{"formula": "monoclinic Cu₂SiS₃", "sg": "Cc", "xc": "r2SCAN meta-GGA", "magnetization M [μB per atom]": 0.00}
{"formula": "KBN2H6", "sg": "P21", "xc": "HSE06 hybrid DFT", "calculated VBM–CBM gap [eV]": 5.99}
{"formula": "Li2CoGeS4", "sg": "Pc", "xc": "r²SCAN and HSE06", "remark": "signs depend on the cell's orientation", "piezoelectric constant e31 [C m⁻²]": -0.05, "piezoelectric constant e32 [C m⁻²]": 0.07, "piezoelectric constant e33 [C m⁻²]": 0.01, "piezoelectric constant e35 [C m⁻²]": 0.05}
{"formula": "Ti₂Pd₂Cu₂GaAl", "sg": "P-4m2", "xc": "r2SCAN meta-GGA", "stiffness coefficient c11 [GPa]": 255, "stiffness coefficient c12 [GPa]": 74.7, "stiffness coefficient c13 [GPa]": 154, "stiffness coefficient c33 [GPa]": 174, "stiffness coefficient c44 [GPa]": 90.5, "stiffness coefficient c66 [GPa]": 11.5}
{"formula": "NbAl4", "sg": "Cmcm", "xc": "r2SCAN meta-GGA", "r.m.s. velocity on the Fermi surface [10⁵ m/s]": 4.02, "Drude plasma frequency for E ∥ a [eV]": 3.11, "unscreened plasma frequency along b [eV]": 3.34, "plasma frequency for light polarized along c [eV]": 3.93}
{"formula": "HfPtGe", "sg": "Pnma", "xc": "HSE06 + SOC", "intrinsic carrier concentration ni at room temperature [cm⁻³]": 6.2e+19, "intrinsic carrier concentration ni at T = 600 K [cm⁻³]": 1e+20, "intrinsic carrier concentration ni at T = 900 K [cm⁻³]": 1.8e+20}
{"formula": "SrCaGaGeN", "sg": "P2₁/m", "case": "T = 300 K", "xc": "r2SCAN meta-GGA", "lattice contribution to the thermal conductivity [W/m-K]": 3.7, "kL (no isotope scattering) [W/m-K]": 3.8, "lattice contribution to the thermal conductivity with 100 nm grains [W/m-K]": 2.6, "lattice thermal diffusivity αL [mm²/s]": 2.2, "volumetric specific heat at constant volume [MJ/(m³ K)]": 1.72, "heat-capacity-weighted relative anharmonic linewidth (% of phonon frequency)": 2.0}
{"formula": "BaAuInSn2", "sg": "I4mm", "xc": "r2SCAN meta-GGA", "orbital-resolved DOS at EF for Ba 5d (eV⁻¹ per Ba atom)": 0.26, "orbital-resolved DOS at EF for Au 5d (eV⁻¹ per Au atom)": 0.094, "orbital-resolved DOS at EF for In 5s (eV⁻¹ per In atom)": 0.035, "orbital-resolved DOS at EF for In 5p (eV⁻¹ per In atom)": 0.29, "orbital-resolved DOS at EF for Sn 5s (eV⁻¹ per Sn atom)": 0.070, "orbital-resolved DOS at EF for Sn 5p (eV⁻¹ per Sn atom)": 0.40}
{"formula": "CsKMg₂Sb₂", "sg": "P4mm", "xc": "r2SCAN meta-GGA", "heat of formation [eV/atom]": -0.73}
{"formula": "Rb4La3USe8", "sg": "R-3m", "xc": "r²SCAN+rVV10", "heat of formation [eV/atom]": -1.97}
{"formula": "TiNb₂Mo", "sg": "Fm-3m", "xc": "DFT-LDA", "minimum optical phonon frequency ω_min at the Γ point (imaginary modes negative) [cm⁻¹]": 170.3}
{"formula": "fergusonite LuNbO₄", "sg": "C2/c", "case": "electrons in the conduction band", "xc": "r²SCAN + SOC", "Seebeck coefficient at room temperature and a carrier concentration of 1e+18 cm⁻³ [μV/K]": -687, "Seebeck coefficient at room temperature and a carrier concentration of 1e+19 cm⁻³ [μV/K]": -489, "Seebeck coefficient at room temperature and a carrier concentration of 1e+20 cm⁻³ [μV/K]": -297, "Seebeck coefficient at room temperature and a carrier concentration of 1e+21 cm⁻³ [μV/K]": -142}
{"formula": "CaInGaF6", "sg": "P312", "xc": "r2SCAN meta-GGA", "Ga 4p PDOS per atom integrated over occupied states": 0.6, "gallium 4p band centre (filled states only, valence band top at zero) [eV]": -5.29, "F 2p PDOS per atom integrated over occupied states": 5.6, "fluorine 2p band centre (filled states only, valence band top at zero) [eV]": -3.96}
{"formula": "NbGa₃(001)/cubic GeTe(100) Schottky contact", "xc": "r²SCAN+rVV10 with HSE06 band edges", "remark": "this method failed a lab check: a barrier's change between two metals on one substrate", "φBn [eV]": 0.420, "φBp [eV]": -0.139}
{"formula": "Pm-3m Ti3AlN(100) on I41/amd ZrSiO4(110)", "xc": "r²SCAN+rVV10", "minimum atom–atom distance between film and substrate [angstrom]": 1.89, "interfacial dipole shift [eV]": 0.02}
{"formula": "SrZnIO₆", "sg": "P312", "xc": "r2SCAN meta-GGA", "magnetization M [μB per atom]": 0.11}
{"formula": "MgNiSi", "sg": "P4/nmm", "case": "neutral Si_Mg, 48-atom host supercell, chemical potentials taken from the elemental phases", "xc": "optB86b-vdW", "remark": "doubtful: it includes the strain energy of another functional's geometry", "E_f [eV]": 0.94}
{"formula": "La4N2Se3", "sg": "C2/c", "case": "Mg on La's site, site 8f at 0.16 0.42 0.57", "xc": "HSE06 hybrid DFT", "charge-state transition level (+3/+2) referenced to the VBM [eV]": 0.75, "charge-state transition level (+3/+2) under the CBM [eV]": 1.64}
{"formula": "Mg₂CdZnS₄", "sg": "Amm2", "xc": "PET-OMAD-S+D3(BJ) (machine-learned potential)", "bulk elastic modulus [GPa]": 65}
{"formula": "AgGaSi2P4", "sg": "I-42m", "case": "(103) surface", "xc": "r²SCAN+rVV10", "surface energy [J/m^2]": 0.95}
{"formula": "Ta₂Ni(101) deposited on c-BN(110)", "xc": "r²SCAN+rVV10", "minimum atom–atom distance between film and substrate [angstrom]": 2.04, "interfacial dipole shift [eV]": -0.756}
{"formula": "Tl₄VF₇", "sg": "C2/m", "xc": "r²SCAN+U shifted to the HSE06 gap", "E_onset (direct absorption, α = 1/μm) [eV]": 4.61, "calculated excess of the optical onset over the energy gap [eV]": 1.09, "E_onset (direct absorption, α = 10/μm) [eV]": 5.85, "linear absorption coefficient (direct transitions, 589 nm) [per μm]": 0.00, "ideal solar cell efficiency for a 0.5 μm thick absorber with direct absorption only [%]": 0.1}
{"formula": "In2Ta3Cl9", "sg": "C2/m", "case": "Ta vacancy, site 8j at 0.13 0.4 0.14", "xc": "r²SCAN+rVV10 with HSE06 band edges", "remark": "further charges may be stable", "ZPL of the conduction-band-to-defect transition (initial charge state -1) [eV]": 1.06, "Franck-Condon shift dFC for capture of an electron by a center of charge -1 [eV]": 0.36, "mean energy of the phonons coupled to electron capture by a center of charge -1 [meV]": 29, "lower bound on the Huang–Rhys factor S for electron capture in charge state -1": 12.5, "classical barrier for electron capture by multiphonon emission at a center of charge -1 [eV]": 0.34, "emission maximum assuming radiative electron capture by a center of charge -1 [eV]": 0.70}
{"formula": "Ag₂CuSnS₄", "sg": "I-4", "xc": "r2SCAN meta-GGA", "C_abs/V of a small sphere in water (400–700 nm) [μm²/μm³]": 7.3, "C_abs/V of a small sphere in water (700–1350 nm) [μm²/μm³]": 15}
{"formula": "MnCu6Ge2", "sg": "C2/m", "xc": "r2SCAN meta-GGA", "orbital-resolved DOS at EF for Mn 3d (eV⁻¹ per Mn atom)": 0.42, "orbital-resolved DOS at EF for Cu 3d (eV⁻¹ per Cu atom)": 0.11, "orbital-resolved DOS at EF for Ge 4s (eV⁻¹ per Ge atom)": 0.043, "orbital-resolved DOS at EF for Ge 4p (eV⁻¹ per Ge atom)": 0.48}
{"formula": "Mo₃RhN", "sg": "Pm-3m", "xc": "r2SCAN meta-GGA", "stiffness coefficient c11 [GPa]": 567, "stiffness coefficient c12 [GPa]": 163, "stiffness coefficient c44 [GPa]": 118}
{"formula": "tetragonal LaVO₄", "sg": "I4₁/amd", "case": "Mo_V", "xc": "r²SCAN with HSE06 band edges", "remark": "further charges may be stable", "PL band width W(300 K) for hole capture by the 0 state [eV]": 0.76}
{"formula": "PaWO4", "sg": "I-4m2", "xc": "r²SCAN+U", "me* (DOS) [mₑ]": 36, "NC (300 K) [cm⁻³]": 5.3e+21, "splitting between the lowest CB and the next like-spin CB [eV]": 0.00, "effective mass of a hole (m*h) [mₑ]": 3.2, "density of states effective mass of holes [mₑ]": 5.4, "Nv at room temperature [cm⁻³]": 3.1e+20}
{"formula": "Ba₂AgO₂F₂", "sg": "I4/mmm", "xc": "r2SCAN meta-GGA", "average net Bader charge per Ag atom [e]": 0.80, "average net Bader charge per Ba atom [e]": 1.63, "average net Bader charge per O atom [e]": -1.18, "average net Bader charge per F atom [e]": -0.86}
{"formula": "NaMnBi", "sg": "P4/nmm", "xc": "r²SCAN+rVV10", "average electron effective mass [mₑ]": 1.10}
{"formula": "CrRePt₆", "sg": "P4/mmm", "xc": "r2SCAN meta-GGA", "magnetization M [μB per atom]": 0.69}
{"formula": "Na₃Sm₂TmS₆", "sg": "C2/m", "xc": "r2SCAN meta-GGA", "nearest-neighbour Tm–S distance [angstrom]": 2.72, "nearest-neighbour Sm–S distance [angstrom]": 2.80, "nearest-neighbour Na–S distance [angstrom]": 2.90}